Simulation summary

orthorhombic HfNi₅ (Cmmm) was studied in r2SCAN+rVV10, where its density of electronic states g(E) within roughly 0.2 eV on either side of the Fermi level equals 1.008 states/eV per atom. triclinic ZnInGaSe₂S₂ (P1) was studied in r2SCAN meta-GGA, where its electron effective mass at 22° from the b axis equals 0.19 m0, its m_e* (16° from [100]) equals 0.20 m0 and its electron mass 15° off the ab-plane normal equals 0.26 m0. Within r2SCAN meta-GGA, InAl3N4 (P-43m) is found to have an average volume per atom of 11.6 Å³/atom. Within optPBE-vdW, monoclinic MgNi₂O₃ (C2/m) is found to have a computed bandgap energy of 1.20 eV. an AuCu₃/AlN(0001) stack was studied in r2SCAN meta-GGA, where its interfacial energy σ equals 1.94 J m⁻². Within r2SCAN meta-GGA, SrAg3Si (P4/nmm) is found to have an imaginary dielectric function ε_2 (interband only) at 0.5 eV of 19, an imaginary dielectric function ε_2 (interband only) at 0.75 eV of 13, an imaginary dielectric function ε_2 (interband only) at 1 eV of 13, an imaginary dielectric function ε_2 (interband only) at 1.25 eV of 20, an imaginary dielectric function ε_2 (interband only) at 1.5 eV of 20 and an imaginary dielectric function ε_2 (interband only) at 2 eV of 20. Within r2SCAN+rVV10, monoclinic Cs₂TlBiCl₆ (P2₁/c) is found to have a Cs 5p orbital occupancy per atom of 6.0, a normalized first moment of the occupied Cs 5p projected density of states about the VBM of -7.48 eV, a Tl 6s orbital occupancy per atom of 1.9, a normalized first moment of the occupied Tl 6s projected density of states about the VBM of -3.68 eV, a Tl 6p orbital occupancy per atom of 0.8 and a Bi 6s orbital occupancy per atom of 2.0. Within r2SCAN+rVV10, monoclinic Ag₂PtBr₈ (C2/m) is found to have a computed direct band gap of 1.26 eV and a computed band gap with SOC of 1.06 eV. GaAl3As2Sb2 (P3m1) (+2.25% shear strain between [0001] and [11-20]) was studied in r2SCAN meta-GGA, where its min. optical phonon freq. at Γ (imag. as negative) equals 44.61 cm⁻¹. Within HSE06 hybrid DFT, monoclinic KCaPSe₄ (P2₁/m) is found to have a computed bandgap energy of 2.46 eV. Ca2ScZn3 (Cmmm) was studied in r2SCAN meta-GGA, where its mean Bader basin volume V_Bader of Ca equals 15.0 Å3, its mean Bader basin volume V_Bader of Sc equals 13.3 Å3 and its mean Bader basin volume V_Bader of Zn equals 29.8 Å3. monoclinic NiAu₂InO₆ (C2/c) was studied in r2SCAN+U, where its separation of the two highest valence bands in the VBM spin channel equals 0.00 eV. orthorhombic Na₂MnN₂ (Ibam) was studied in DFT (PBEsol), where its average volume per atom equals 12.6 Å³/atom. tetragonal Al₂S₂Te (I4₁md) was studied in DSH, where its strong optical absorption onset E_onset at 10 μm⁻¹ equals 4.261 eV, its reflectance at 589 nm equals 16.06 %, its 589 nm refractive index equals 2.337, its imaginary refractive index (589 nm) equals 0.000, its 193 nm refractive index equals 3.101 and its imaginary refractive index (193 nm) equals 1.351. InGaSe2Te (Cm) (-2.25% biaxial strain in the (001) plane, other dimensions held) was studied in r2SCAN+D3(BJ), where its min. optical phonon freq. at Γ (imag. as negative) equals 15.14 cm⁻¹. monoclinic LiAlAs₂O₇ (C2) was studied in r2SCAN meta-GGA (remark: signs depend on the cell's orientation), where its piezoelectric stress coefficient e34 equals 1.23 C/m2 and its piezoelectric stress coefficient e36 equals -0.68 C/m2.